We ran PBEsol on L21 ScPd₂Ga and found that its cell volume is 249.6 Å³, its number of formula units Z is 4 and its volume per atom is 15.60 Å³.
We ran HSE06 on intermetallic CrMnAl in I4mm, no. 107 and found that its cell volume (Z = 2) is 69.59 Å³.
When CaF2 in Pmc21 is calculated with PBE, the cell volume (Z = 2) is 88.22 Å³ and the volume per atom is 14.70 Å³.
We ran HSE06+D3 on S1 Te1 W1 in Pm, no. 6 and found that its cell volume is 129.0 Å³, its number of atoms in the cell is 6 and its volume per atom is 21.51 Å³.
We ran vdW-DF2 on Po1 Se4 Te1 in P2/m, no. 10 and found that its cell volume is 391.0 Å³ and its number of formula units Z is 2.
When C1 In2 N4 Y7 in P3̄m1, no. 164 is calculated with r2SCAN, the cell volume (Z = 1) is 262.8 Å³.
We ran PET-OMat-S+D3(BJ) (machine-learned potential) on LiSr₂AgO₄ (lithium strontium silver oxide) in P4/mmm, no. 123 and found that its cell volume (8 atoms) is 110.9 Å³.
When Pd₃C (palladium carbide) in R3̄c, no. 167 is calculated with r2SCAN, the cell volume (hexagonal axes, 24 atoms) is 315.8 Å³.